Computed values

crystal  symmetry  theory  remark  result
In4P2AsSb  R3m  PBE  -  unit cell volume (hexagonal axes) 710.5 Å³; number of formula units Z 3
monoclinic NiPtCo₂Si₄  Pm, monoclinic  PBEsol  -  unit cell volume (8 atoms) 99.13 Å³; volume per atom 12.39 Å³
cubic AgAuIn₂  Fm3̄m, cubic  PBEsol  -  unit cell volume 320.9 Å³; number of formula units Z 4
rhombohedral WVCO  R3m, rhombohedral  PBEsol  -  unit cell volume (hexagonal axes) 122.7 Å³; number of atoms in the cell 12; volume per atom 10.23 Å³
tetragonal ScCuS₂  I4̄2d, tetragonal  SevenNet-0 (machine-learned potential)  -  unit cell volume 342.4 Å³; number of atoms in the cell 16; volume per atom 21.40 Å³
hexagonal PtNi₂Y₆  P6̄2m, hexagonal  r2SCAN  -  unit cell volume (9 atoms) 217.0 Å³; volume per atom 24.11 Å³
tetragonal Sn₂Nb  I4/mcm, tetragonal  r2SCAN+D3(BJ)+SOC  -  unit cell volume (12 atoms) 265.0 Å³
cubic MoN  Pm3̄m, cubic  r2SCAN  -  unit cell volume (Z = 3) 68.83 Å³
AgAu3Sn  C2/c  BEEF-vdW  -  unit cell volume (20 atoms) 399.4 Å³
triclinic Ni₂CoWMoSi₄  P1, triclinic  SevenNet-l3i5 (machine-learned potential)  doubtful: it relaxed to a cell whose proportions differ from the given one's by over 8%  unit cell volume 127.5 Å³; number of atoms in the cell 9; volume per atom 14.16 Å³
orthorhombic CuBiI₄  Imma, orthorhombic  r2SCAN+rVV10  -  unit cell volume 883.2 Å³; number of atoms in the cell 24
orthorhombic AlGa₃P₂Sb₂  Pmm2, orthorhombic  r2SCAN+rVV10  -  unit cell volume 193.2 Å³; number of formula units Z 1
triclinic Al₂₄Pt₉Y₄  P1̄, triclinic  r2SCAN  -  unit cell volume (37 atoms) 625.3 Å³
cubic TaZr₃N  Pm3̄m, cubic  LDA  -  unit cell volume (Z = 1) 86.47 Å³
YbCu2Si2  I4/mmm  SevenNet-l3i5 (machine-learned potential)  -  unit cell volume (Z = 2) 159.7 Å³
cubic CrRbCs₂F₆  Fm3̄m, cubic  HSE06  -  unit cell volume (Z = 4) 790.8 Å³; volume per atom 19.77 Å³
triclinic V₅Li₂O₁₂  P1, triclinic  r2SCAN+U  -  unit cell volume (19 atoms) 263.5 Å³
monoclinic CuCo₂  P2/m, monoclinic  MEAM (force field)  -  unit cell volume (6 atoms) 68.84 Å³
hexagonal YbTlSe₂  P6₃/mmc, hexagonal  HSE06  -  unit cell volume (8 atoms) 225.0 Å³; volume per atom 28.13 Å³
tetragonal AlRuBi₂O₆  P4/mmm, tetragonal  PBE  -  unit cell volume (Z = 1) 117.9 Å³
NbMo6  R-3m  r2SCAN  -  unit cell volume (hexagonal axes) 334.5 Å³; number of atoms in the cell 21; volume per atom 15.93 Å³
monoclinic LaSeO₃Cl  P2₁/m, monoclinic  PBEsol  -  unit cell volume (12 atoms) 276.7 Å³; volume per atom 23.06 Å³
triclinic Mo₄WNb  P1̄, triclinic  r2SCAN+SOC  -  unit cell volume (Z = 1) 96.21 Å³
rhombohedral PbTlF₃  R3c, rhombohedral  PBE0  -  unit cell volume (hexagonal axes, Z = 6) 627.3 Å³; volume per atom 20.91 Å³
Na4Tl4Al6Si6O24BrF  P2  r2SCAN  -  unit cell volume (46 atoms) 737.8 Å³
hexagonal NaKRbP  P6₃mc, hexagonal  LDA  -  unit cell volume (8 atoms) 235.8 Å³
orthorhombic Au₆La₅Ca  Immm, orthorhombic  r2SCAN  -  unit cell volume 633.4 Å³; number of atoms in the cell 24
hexagonal AgBaGe  P6̄m2, hexagonal  r2SCAN  -  unit cell volume (3 atoms) 86.79 Å³
rhombohedral LaNaO₂  R3̄m, rhombohedral  r2SCAN  -  unit cell volume (hexagonal axes, Z = 3) 193.3 Å³; volume per atom 16.11 Å³
Tl2BiAsTe4  P2/m  PET-OMat-S (machine-learned potential)  -  unit cell volume (8 atoms) 272.2 Å³
trigonal WAl₂CN₂  P3m1, trigonal  r2SCAN  -  unit cell volume 252.0 Å³; number of formula units Z 4
tetragonal AlAu₆Ta  P4/mmm, tetragonal  PBEsol  -  unit cell volume 136.0 Å³; number of atoms in the cell 8